Simulation summary

HfRhIn [Cmcm] | r2SCAN | formation energy per atom: -0.6 eV atom⁻¹
Li4O(CO3) [Cm] | r2SCAN | formation energy per atom: -1.9 eV atom⁻¹